DFT results

r²SCAN run on Ta₂MoWSi₂C₆ (Cm) finished: calculated density = 8.608 g/cm^3, average nearest-neighbor distance = 1.978 angstrom, lattice parameter along the a axis = 17.78 angstrom, cell length b = 3.185 angstrom, unit-cell edge length c = 5.514 angstrom, conventional-cell β = 108.0 deg
r2SCAN+rVV10 run on SbSe₂ (C2/m) finished: calculated density = 5.27 g/cm^3, decomposition energy ΔE_d (compound minus competing phases) = 25 meV atom⁻¹, cohesive energy per atom = 2.95 eV atom⁻¹
r²SCAN run on Sc5In2Si (I4/mcm) finished: calculated density = 4.60 g/cm^3, decomposition energy ΔE_d (compound minus competing phases) = 29 meV atom⁻¹, cohesive energy per atom = 4.27 eV atom⁻¹, density of states at the Fermi level = 0.86 per eV per atom
r²SCAN run on La4MgAl2O10 (I4/mmm), no spin finished: calculated density = 6.41 g/cm^3, cohesive energy per atom = 6.62 eV atom⁻¹
r²SCAN run on Sr₂MgMn₂As₂O₂ (I4/mmm) finished: calculated density = 5.12 g/cm^3, decomposition energy ΔE_d (compound minus competing phases) = -6 meV atom⁻¹, cohesive energy per atom = 4.42 eV atom⁻¹
r2SCAN+rVV10 run on glassy Hf₂₂Nb₅.₅Si₄.₉O₆₇.₆ (remark: a learned potential made the glass) finished: mass density (ρ) = 7.350 g/cm^3, Young's modulus of elasticity = 117 GPa, average cation coordination number = 5.84, average bond distance = 2.030 angstrom, formation energy per atom = -3.43 eV atom⁻¹
r²SCAN run on HfWO₄ (P2/c) finished: calculated density = 9.93 g/cm^3, decomposition energy ΔE_d (compound minus competing phases) = 208 meV atom⁻¹, cohesive energy per atom = 7.04 eV atom⁻¹
r2SCAN+D3(BJ) run on SnMo₃S₅Te₃ (P3m1) finished: calculated density = 5.929 g/cm^3, average nearest-neighbor distance = 2.560 angstrom, lattice parameter along the a axis = 3.321 angstrom, unit-cell edge length c = 27.84 angstrom, Sn-site bond length averaged over the 3 nearest neighbours = 2.514 angstrom
r2SCAN+rVV10 run on glassy Sn₁₄.₆In₆.₂Si₅.₈W₅.₈O₆₇.₆ (remark: a learned potential made the glass) finished: mass density (ρ) = 5.951 g/cm^3, Young's modulus of elasticity = 97.5 GPa, average cation coordination number = 5.34, average bond distance = 1.982 angstrom, formation energy per atom = -2.05 eV atom⁻¹
r2SCAN+rVV10 run on MgSO₂ (P1̄) finished: calculated density = 2.77 g/cm^3, decomposition energy ΔE_d (compound minus competing phases) = 127 meV atom⁻¹, cohesive energy per atom = 4.62 eV atom⁻¹
r2SCAN+rVV10 run on CuS (Pbca) finished: calculated density = 5.26 g/cm^3, decomposition energy ΔE_d (compound minus competing phases) = 141 meV atom⁻¹, cohesive energy per atom = 3.75 eV atom⁻¹ [lab value: CuS (P63/mmc): cohesive energy = 668 kJ/mol, or 3.46 eV per atom (heats of formation); CuS (covellite, P63/mmc): density = 4.6 g/cm³]
r²SCAN run on SrGaSn (P6₃/mmc) finished: calculated density = 5.38 g/cm^3, decomposition energy ΔE_d (compound minus competing phases) = -15 meV atom⁻¹, cohesive energy per atom = 3.27 eV atom⁻¹, density of states at the Fermi level = 0.17 per eV per atom
r2SCAN+rVV10 run on amorphous Al78La22 oxide (remark: a learned potential made the glass) finished: mass density (ρ) = 4.04 g/cm^3
r²SCAN run on CsTe2S4 (P21/c) finished: calculated density = 3.32 g/cm^3, decomposition energy ΔE_d (compound minus competing phases) = 92 meV atom⁻¹, cohesive energy per atom = 2.73 eV atom⁻¹
r²SCAN run on NdNiGe₂ (Cmcm) finished: calculated density = 7.80 g/cm^3, decomposition energy ΔE_d (compound minus competing phases) = -34 meV atom⁻¹, density of states at the Fermi level = 0.42 per eV per atom
r2SCAN+U run on NdFeO₃ (Pnma) finished: calculated density = 6.90 g/cm^3, decomposition energy ΔE_d (compound minus competing phases) = -37 meV atom⁻¹ [lab value: density = 7.007 g/cm³ (perovskite, from unit-cell volume)]